{"formula": "Mg4Se3S", "sg": "R3m", "case": "mobile holes (h⁺)", "xc": "r2SCAN+SOC", "Seebeck coefficient at room temperature and a carrier concentration of 1e+18 cm⁻³ [uV/K]": 511, "Seebeck coefficient at room temperature and a carrier concentration of 1e+19 cm⁻³ [uV/K]": 315, "Seebeck coefficient at room temperature and a carrier concentration of 1e+20 cm⁻³ [uV/K]": 140, "Seebeck coefficient at room temperature and a carrier concentration of 1e+21 cm⁻³ [uV/K]": 76}
{"formula": "perovskite LiNiH3", "case": "mobile holes (h⁺)", "xc": "r2SCAN+SOC", "remark": "The undoped crystal's own electrons and holes change the coefficient by 10 μV/K or more up to 10²¹ per cm³ at 300 K, up to 10²¹ at 600 K and up to 10²¹ at 900 K, and the second set's often at heavier doping and lower temperature too. Those values, of which some even have their sign reversed, hang on the overlap, and on giving electrons and holes the same relaxation time. r2SCAN can close a real gap. HSE06 gives these bands no gap", "Seebeck coefficient at room temperature and a carrier concentration of 1e+18 cm⁻³ [uV/K]": -1, "Seebeck coefficient at room temperature and a carrier concentration of 1e+19 cm⁻³ [uV/K]": -1, "Seebeck coefficient at room temperature and a carrier concentration of 1e+20 cm⁻³ [uV/K]": -1, "Seebeck coefficient at room temperature and a carrier concentration of 1e+21 cm⁻³ [uV/K]": -3}